Within HSE06, the Dy₂O₆S (310) surface [C2/c] (terminated by O over 4 O, from the bulk band edges) (remark: 4f levels left out) is found to have a surface ionization potential of 8.11 eV.
Within r2SCAN, the Cs₂Mo₃O₁₂Ti (100) surface [C2] is found to have a surface ionization potential of 6.87 eV.